DFT results

PBEsol+DMFT run on copper nickel antimonide CuNi₅Sb₂ (space group #139) finished: linear specific heat coefficient γ = 29.024 mJ/(mol K²)
PBEsol+DMFT run on Zr2TiPt4Si4 (space group Immm), +2.4% uniaxial strain along [010] finished: linear specific heat coefficient γ = 5.97 mJ/(mol K²)
PBEsol+DMFT run on palladium boride PdB (space group #63) finished: linear specific heat coefficient γ = 1.632 mJ/(mol K²)
PBEsol+DMFT run on intermetallic Ru₅InAl₄ (space group #123) finished: linear specific heat coefficient γ = 24.28 mJ/(mol K²)
PBEsol+DMFT run on Mo2SnN (space group R3m) finished: linear specific heat coefficient γ = 7.644 mJ/(mol K²)
PBEsol+DMFT run on intermetallic CaCoPd₂Ga₄ (space group #166) finished: linear specific heat coefficient γ = 15.976 mJ/(mol K²)
PBEsol+DMFT run on intermetallic Rh₂Ni₃ (space group #71) finished: linear specific heat coefficient γ = 36.885 mJ/(mol K²)
PBEsol+DMFT run on sodium iron phosphide NaFeP (space group #129), external pressure of 4.5 GPa finished: linear specific heat coefficient γ = 3.624 mJ/(mol K²)